crystal	space group	theory	result
ScCr₂VO₆	R3	r2SCAN+U	shear modulus G 99.3 GPa; E-modulus 259 GPa; Poisson ratio (ν) 0.30; mass per unit volume 4.78 g/cc; inverse volume compressibility 216 GPa; A^U 0.07
Mg₂ZrCu	I4/mmm	r²SCAN	shear modulus G 39.9 GPa; E-modulus 101 GPa; Poisson ratio (ν) 0.27; mass per unit volume 4.41 g/cc; inverse volume compressibility 71.3 GPa; A^U 0.70
Ti₄Cu₃Zn₂	C2/m	r²SCAN	shear modulus G 48.3 GPa; E-modulus 128 GPa; Poisson ratio (ν) 0.33; mass per unit volume 6.57 g/cc; inverse volume compressibility 125 GPa; A^U 2.5
Rh₂SbTe₂	P6₃/mmc	r2SCAN+rVV10	shear modulus G 32.2 GPa; E-modulus 84.4 GPa; Poisson ratio (ν) 0.31; mass per unit volume 8.76 g/cc; inverse volume compressibility 68.3 GPa; A^U 0.52
Cu(HSeO3)2·2H2O	P21/c	r2SCAN+rVV10	shear modulus G 18.0 GPa; E-modulus 45.5 GPa; Poisson ratio (ν) 0.26; mass per unit volume 3.46 g/cc; inverse volume compressibility 31.4 GPa; A^U 0.59
URuIr₂	P4/mmm	r²SCAN	shear modulus G 141 GPa; E-modulus 362 GPa
BaGaN	Pmma	r2SCAN+rVV10	shear modulus G 30.0 GPa; E-modulus 73.1 GPa; Poisson ratio (ν) 0.22; mass per unit volume 5.41 g/cc; inverse volume compressibility 40.1 GPa; A^U 1.5
ScCo₃C	Pm3̄m	r²SCAN	shear modulus G 91.6 GPa; E-modulus 234 GPa; Poisson ratio (ν) 0.28; mass per unit volume 6.90 g/cc; inverse volume compressibility 174 GPa; A^U 0.65
CaNiCo2O6	Cmcm	r²SCAN	shear modulus G 68 GPa; E-modulus 174 GPa
KTmS₂	R3̄m	r2SCAN+rVV10	shear modulus G 34 GPa; E-modulus 85 GPa
Cd₃MnTe₄	Pmm2	r2SCAN+rVV10	shear modulus G 13 GPa; E-modulus 36 GPa
Na6MgBr8	Fm-3m	r2SCAN+rVV10	shear modulus G 13.1 GPa; E-modulus 32.6 GPa; Poisson ratio (ν) 0.24; mass per unit volume 3.31 g/cc; inverse volume compressibility 21.2 GPa; A^U 0.30